First-principles data

- Be3Hg2S4Se [R3m, no. 160]: PET-OMat-S (machine-learned potential) cell volume V (hexagonal axes, Z = 3) 578.6 Å³
- YRuCo2Ga4 [R-3m]: PBEsol cell volume V (hexagonal axes) 361.2 Å³, number of formula units Z 3
- Ba3HfTi2O9 [P-3m1]: r²SCAN unit cell volume 199.8 Å³, number of formula units Z 1
- WN [P63mc]: vdW-DF-cx unit cell volume 46.72 Å³, number of formula units Z 2
- Cu2Ag2CaSrSi4 [C222, no. 21]: MACE-MPA-0 (machine-learned potential) cell volume 374.0 Å³, number of formula units Z 2
- In3AlHg2Se8 [C2, no. 5]: PET-OMAD-S (machine-learned potential) conventional cell volume 765.6 Å³, number of formula units Z 2
- rhombohedral potassium niobate: PBEsol cell volume V (hexagonal axes) 192.5 Å³, number of atoms in the cell 15
- Li2O [Pnma]: r²SCAN unit cell volume (12 atoms) 90.78 Å³, volume per atom 7.565 Å³
- trigonal iron phosphate: PBEsol (remark: not the ground state) conventional cell volume 255.4 Å³, number of formula units Z 3
- YCaSeS [P4mm, no. 99]: optB88-vdW unit cell volume 186.1 Å³, number of formula units Z 2
- Nb2HfCN2 [Immm, no. 71]: GAM unit-cell volume 135.7 Å³, number of atoms in the cell 12
- AlGaLi2Se4 [I-42m, no. 121]: PBEsol volume of the conventional unit cell 362.4 Å³, number of atoms in the cell 16, volume per atom 22.65 Å³
- YRu [P63/mmc]: HSE06 unit cell volume 91.19 Å³, number of atoms in the cell 4
- silver orthoborate (Ag3BO3) [R32, no. 155]: r²SCAN+rVV10 volume of the unit cell (hexagonal axes, 21 atoms) 273.4 Å³
- beryllium oxide (BeO) [P42/mnm, no. 136]: r²SCAN conventional cell volume (Z = 4) 56.88 Å³, volume per atom 7.110 Å³
- rutile tin dioxide: r²SCAN+rVV10 cell volume (Z = 2) 72.00 Å³, volume per atom 12.00 Å³
- chalcopyrite cadmium tin arsenide: PET-OMAD-S (machine-learned potential) conventional cell volume 448.0 Å³, number of formula units Z 4, volume per atom 28.00 Å³
- IrBaK2O4 [I-4m2, no. 119]: HSE06 unit cell volume (Z = 2) 284.4 Å³
- WBaO3F2 [P21, no. 4]: r²SCAN unit-cell volume (Z = 2) 230.7 Å³
- PtPdIr2O8 [Immm, no. 71]: HSE06 conventional cell volume (Z = 2) 252.8 Å³
- RuPtO4 [Cmmm]: HSEsol volume of the conventional unit cell 122.9 Å³, number of atoms in the cell 12, volume per atom 10.24 Å³
- Pr [Fm-3m]: PBEsol cell volume V 90.74 Å³, number of atoms in the cell 4, volume per atom 22.68 Å³
- Nb2MoS5Se [Cm]: HSE06+D3(BJ) unit cell volume 322.1 Å³, number of atoms in the cell 18
- SiSn [P63mc, no. 186]: r²SCAN volume of the unit cell 108.7 Å³, number of formula units Z 2, volume per atom 27.18 Å³
- Pt2IrFe [Fm-3m, no. 225]: SevenNet-0 (machine-learned potential) cell volume V (Z = 4) 234.1 Å³
- Cu2Pt3Ca [P6/mmm, no. 191]: r²SCAN cell volume V (Z = 1) 101.4 Å³
- Al2Rh2NiCrTi2 [P-4m2, no. 115]: r²SCAN cell volume V 109.2 Å³, number of formula units Z 1
- Ta2Pt6Si [P-6, no. 174]: PBEsol cell volume 138.1 Å³, number of formula units Z 1
- Mo3BaS3 [P63/m, no. 176]: r²SCAN conventional cell volume (14 atoms) 290.1 Å³
- Sc3PdGa2 [P4/mmm]: r²SCAN+D3(BJ) unit cell volume (Z = 1) 108.2 Å³, volume per atom 18.04 Å³
- Nb12SeS3 [Fm-3, no. 202]: SevenNet-l3i5 (machine-learned potential) unit-cell volume 1063 Å³, number of atoms in the cell 64, volume per atom 16.61 Å³
- L12 Fe3Ge: PBEsol cell volume (4 atoms) 45.99 Å³